Calculated properties

orthorhombic ZrAlSb₂ (space group Amm2) / r²SCAN / volume of the conventional unit cell (8 atoms): 184.0 Å³ / volume per atom: 22.99 Å³
trigonal Co₂IrO₆ (space group P-31m) / r²SCAN+rVV10 / unit-cell volume: 92.16 Å³ / number of atoms in the cell: 9
monoclinic Co₃In₂O₈ (space group C2/m) / r²SCAN+U / unit cell volume (Z = 2): 270.9 Å³
zinc-blende ZnS (space group F-43m) / AM05 / volume of the conventional unit cell (8 atoms): 155.0 Å³